Calculated properties

When the O_C defect in 4H-carborundum (site 2b at 1/3 2/3 0.44) is calculated with DD-RSH-CAM (remark: further charges may be stable), the full width at half maximum of the emission band at 300 K for hole capture at charge +1 is 0.47 eV.

We ran r2SCAN with HSE06 band edges on the N_O defect in Ba3(BO3)P in No. 194 (remark: further charges may be stable) and found that its emission FWHM at 300 K for electron capture in charge state 0 is 0.52 eV.

We ran r2SCAN+rVV10 with HSE06 band edges on the Fe_Be defect in SiS2-type beryllium diiodide and found that its full width at half maximum of the emission band at 300 K for hole capture at charge -1 is 0.42 eV.

When the O_i defect in Sr2Sc2(B2O5)(BO3)2 in No. 2 is calculated with r2SCAN with HSE06 band edges (remark: further charges may be stable), the emission FWHM at 300 K for electron capture in charge state -1 is 0.95 eV.

When the Rh_Mo defect in molybdenite (moly disulfide) in No. 194 is calculated with r2SCAN+rVV10 with HSE06 band edges, the full width at half maximum of the emission band at 300 K for hole capture at charge -1 is 0.20 eV.

When Nb on Ti's site in La2TiO5 in Pnma is calculated with r2SCAN with HSE06 band edges, the full width at half maximum of the emission band at 300 K for hole capture at charge 0 is 0.65 eV.

When the Zr_Sc defect in K4Er3ScO8 in No. 166 is calculated with r2SCAN with HSE06 band edges (remark: further charges may be stable), the full width at half maximum of the emission band at 300 K for hole capture at charge 0 is 0.67 eV.

When the Si_P defect in Ba2GeP2 in No. 14 (site 4e at 0.24 0.1 0.67) is calculated with r2SCAN+rVV10 with HSE06 band edges, the full width at half maximum of the emission band at 300 K for hole capture at charge -1 is 0.21 eV.

We ran r2SCAN with HSE06 band edges on the V_Sc defect in Y3ScO6 in No. 206 and found that its emission FWHM at 300 K for electron capture in charge state -2 is 0.67 eV.

When the Mg_i defect in anatase titanium(IV) oxide is calculated with DD-RSH-CAM (remark: further charges may be stable), the full width at half maximum of the emission band at 300 K for hole capture at charge +1 is 0.72 eV.

We ran r2SCAN with HSE06 band edges on the Te_Zn defect in Ca3Zn3Te2O12 in No. 230 (remark: further charges may be stable) and found that its full width at half maximum of the emission band at 300 K for hole capture at charge +1 is 0.70 eV.

We ran r2SCAN with HSE06 band edges on the C_N defect in Zr3O3N2 in No. 63 (remark: further charges may be stable) and found that its emission FWHM at 300 K for electron capture in charge state 0 is 0.54 eV.

When the V_N defect in InAlN2 in No. 26 (site 2a at 0 0.19 0.59) is calculated with r2SCAN with HSE06 band edges (remark: further charges may be stable), the emission FWHM at 300 K for electron capture in charge state +2 is 0.51 eV.

We ran r2SCAN with HSE06 band edges on the N_O defect in Ca2BiGaO6 in No. 14 (site 4e at 0.36 0.21 0.05) and found that its full width at half maximum of the emission band at 300 K for hole capture at charge -1 is 0.54 eV.

When the Eu_Zn defect in thortveitite-type dizinc pyrophosphate is calculated with r2SCAN with HSE06 band edges, the full width at half maximum of the emission band at 300 K for hole capture at charge 0 is 0.60 eV.

When F on Te's site in Cu6NbVTe8 in P-42m (site 4n at 0.25 0.25 0.37) is calculated with r2SCAN+rVV10 with HSE06 band edges, the emission FWHM at 300 K for electron capture in charge state +1 is 0.17 eV.